- monoclinic manganese phosphorus trisulfide (space group #12): DFT (r2SCAN) unit cell volume (20 atoms) 430.2 Å³, volume per atom 21.51 Å³
- tetragonal CdSnO<sub>2</sub> (space group #123): PET-OMat-S (machine-learned potential) unit cell volume (4 atoms) 60.54 Å³, volume per atom 15.14 Å³
- monoclinic Sr<sub>2</sub>Ni<sub>2</sub>GeO<sub>7</sub> (space group #4): PBE+U unit cell volume (Z = 2) 356.6 Å³
- antifluorite sodium selenide (space group #225): rVV10 conventional cell volume (12 atoms) 316.7 Å³
- Na2LaSbTe4 (space group P2/m): r2SCAN+D3(BJ)-ATM volume of the unit cell (8 atoms) 261.8 Å³
- orthorhombic MoCr<sub>2</sub>Ge (space group #40): DFT (r2SCAN) volume of the unit cell 206.9 Å³, number of formula units Z 4
- monoclinic MnFeGa<sub>2</sub>F<sub>10</sub> (space group #12): MACE-MPA-0 (machine-learned potential) unit-cell volume 381.1 Å³, number of atoms in the cell 28
- cubic zirconium monosilicide (space group #225): optPBE-vdW cell volume V 159.4 Å³, number of atoms in the cell 8
- cubic perovskite BaMoO<sub>3</sub>: PET-OMat-S (machine-learned potential) unit cell volume (Z = 1) 70.76 Å³, volume per atom 14.15 Å³
- cubic Laves phase yttrium dialuminide: DFT-LDA volume of the unit cell 463.0 Å³, number of formula units Z 8
- tetragonal tantalum digermanide (space group #139): PET-OMat-S (machine-learned potential) conventional cell volume 99.09 Å³, number of atoms in the cell 6
- monoclinic cobalt monogermanide: PET-MAD-S 1.6 (machine-learned potential) cell volume 206.9 Å³, number of atoms in the cell 16, volume per atom 12.93 Å³